Calculated properties

r²SCAN+rVV10 gives Co2Se3S (C2/m, #12) a volume of the unit cell of 409.9 Å³ and a number of formula units Z of 4. DFT-r2SCAN predicts that LaNi2Sn2 (P4/nmm, #129) has a cell volume (10 atoms) of 203.0 Å³.